hafnium vanadium nitride HfV₂N [No. 129] by PET-OMat-S (machine-learned potential) (remark: doubtful: the cell is unstable against strain in DFT) => single-crystal elastic constant C44 52.97 GPa, Poisson's ratio (Voigt–Reuss–Hill average) 0.321, vL (polycrystal) 5.713 km s⁻¹, polycrystalline transverse sound velocity 2.931 km s⁻¹, elastic-constant Debye temperature TD 416.9 K
scandium zirconium nitride Sc₄ZrN₄ [No. 87] by r²SCAN => principal EFG component Vzz at the Sc site 1.25 ×10²¹ V/m², EFG asymmetry (Sc) 0.71, abs(CQ) for Sc 6.63 MHz, highest NQR transition frequency for Sc 1.35 MHz, principal EFG component Vzz at the Zr site 19.1 ×10²¹ V/m², EFG asymmetry (Zr) 0.00
Y4SiSe3 [I4/mmm] by r²SCAN => average volume per atom 24 Å³ per atom
BiBO3 [P21/c], at 300 K by r²SCAN => 3rd-order/2nd-order force ratio in percent for thermal displacements with classical statistics 14, four-phonon percentage of the total scattering rate of heat-carrying phonons 15, 100 × κC/(κP + κC) 18
Ag₃GeF₇ [No. 8] by r²SCAN => centre of the most intense infrared absorption band 592 1/cm, intensity of the strongest infrared line 297 km/mol, total infrared intensity 2143 km/mol, max. polar LO freq. 634 1/cm
lanthanum yttrium oxide La₃YO₆ [No. 148], Mg dopant on a La site, in the growth regime where the defect forms most readily by r²SCAN with HSE06 band edges => defect formation energy ΔHD,q (q = +2, EF = EV) 1.08 eV, defect formation energy ΔHD,q (q = +1, EF = EV) 1.95 eV, defect formation energy ΔHD,q (q = 0, EF = EV) 2.95 eV, defect formation energy ΔHD,q (q = -1, EF = EV) 4.10 eV
rooseveltite (BiAsO₄), As interstitial by r²SCAN with HSE06 band edges => (-/0) level relative to the valence band maximum 3.32 eV, (-/0) level's depth below the conduction band minimum 1.50 eV
lithium strontium arsenide LiSrAs [No. 62] by r²SCAN+SOC => thermopower S (undoped, a direction, 900 K) 248 μV/K, undoped thermopower at 900 K with ∇T along b -383 μV/K, Seebeck coefficient Sc of the undoped material at 900 K 115 μV/K